DFT results

Calculations on a Dy_{Li} center in lithium niobium chloride (LiNbCl₆) (R3̄) (defect formation energy minimized over growth conditions) with r2SCAN+rVV10 with HSE06 band edges (remark: further charges may be stable; The perfect crystal gains by a distortion that a defect or a carrier set off in another calculation, so it is probably unstable at 0 K, and these numbers are for the undistorted form) yield a ΔHf (EF = E_VBM + Eg/2) of -1.53 eV.

Calculations on magnesium palladium antimonide (Mg₂Pd₅Sb₂) (P4/mmm) with r²SCAN yield a palladium 4d occupation number per atom of 9.5, an EF-referenced center of mass of the occupied Pd 4d partial DOS of -3.02 eV, an antimony 5s occupation number per atom of 1.6, an EF-referenced center of mass of the occupied Sb 5s partial DOS of -10.36 eV, an antimony 5p occupation number per atom of 3.7 and an EF-referenced center of mass of the occupied Sb 5p partial DOS of -4.13 eV.

Calculations on Pd₃AgGa₂ intermetallic (P4/mmm) with r²SCAN yield a Drude plasma frequency of 6.45 eV, a root-mean-square Fermi velocity of 8.91 ×10⁵ m/s, a ρλ of 11.0 ×10⁻¹⁶ Ω m², a smallest principal plasma frequency of 6.34 eV, a maximum plasma energy ħω_p of 6.50 eV and a product of resistivity and electron mean free path along the most favourable axis of 10.3 ×10⁻¹⁶ Ω m².

Calculations on cesium rubidium gallium fluoride (Cs₂RbGaF₆) (Fm3̄m) with r²SCAN yield a formation energy per atom of -3.1 eV/atom.